DFT results

Formula; Symmetry; Method; Remark; Result
TiCoCuNi; P4mm; PET-OMat-S (machine-learned potential); -; unit-cell volume (4 atoms) 49.17 Å³
RbYS2; No. 194; DFT-LDA; -; "unit cell volume 203.1 Å³; number of atoms in the cell 8"
Cd4SnSiO8; No. 10; r²SCAN; -; "cell volume V 165.1 Å³; number of formula units Z 1"
C2N2Se; No. 64; HSE06+D3(BJ); -; "unit cell volume 816.8 Å³; number of atoms in the cell 40; volume per atom 20.42 Å³"
Be8Ge8As3P12N; No. 5; r2SCANh; -; "conventional cell volume 1098 Å³; number of atoms in the cell 64"
Co2MnSn; No. 225; rVV10; -; "cell volume V 217.4 Å³; number of formula units Z 4; volume per atom 13.59 Å³"
Mn2PtPdNi2; No. 123; GGA-PBEsol; -; "cell volume 77.57 Å³; number of formula units Z 1; volume per atom 12.93 Å³"
In7GaTe3Se5; No. 156; r2SCAN+D3(BJ); -; "unit-cell volume 501.2 Å³; number of formula units Z 1"
MoMn2Al5; No. 139; r²SCAN; -; volume of the conventional unit cell (Z = 2) 226.3 Å³
Y3Lu3WO12; R3; r²SCAN; -; cell volume V (hexagonal axes, Z = 3) 748.5 Å³
TaNb3Cr8; No. 115; GGA-PBEsol; -; "volume of the unit cell 161.9 Å³; number of atoms in the cell 12"
wolframite NiWO4; -; r2SCAN+U; -; "unit-cell volume (Z = 2) 128.6 Å³; volume per atom 10.72 Å³"
Ti2NbB4; Immm; GGA-PBEsol; -; "unit cell volume 136.6 Å³; number of atoms in the cell 14"
zinc blende SnSi; -; GGA-PBE; -; unit cell volume (8 atoms) 223.6 Å³
Sc3Co2RhPt6; No. 12; HISS; doubtful; "unit cell volume 368.0 Å³; number of atoms in the cell 24"
Eu2Ca4Sn3Pb5; No. 5; r²SCAN; -; volume of the conventional unit cell (28 atoms) 906.3 Å³